Calculated properties

1. Co3Hf2Si4 (space group Pbcn): r2SCAN states at Fermi level with spin-orbit coupling 0.50 per eV per atom, cohesive energy with spin-orbit coupling 5.65 eV/atom
2. Al3AgPa2 (space group P63/mmc): r2SCAN states at Fermi level with spin-orbit coupling 0.92 per eV per atom
3. HfZrTiNiPd3As4 (space group Pm): r2SCAN states at Fermi level with spin-orbit coupling 0.11 per eV per atom
4. SrPdPtP (space group Imm2): r2SCAN states at Fermi level with spin-orbit coupling 0.33 per eV per atom
5. AuPt3Sc4 (space group R-3m): r2SCAN states at Fermi level with spin-orbit coupling 0.42 per eV per atom
6. PtFe3 (space group Immm): r2SCAN states at Fermi level with spin-orbit coupling 0.61 per eV per atom, cohesive energy with spin-orbit coupling 4.91 eV/atom
7. HfCr2 (space group Fd-3m): r2SCAN states at Fermi level with spin-orbit coupling 0.47 per eV per atom, cohesive energy with spin-orbit coupling 4.25 eV/atom
8. MgHf4Zr5 (space group P4/mmm): r2SCAN states at Fermi level with spin-orbit coupling 1.16 per eV per atom, cohesive energy with spin-orbit coupling 5.33 eV/atom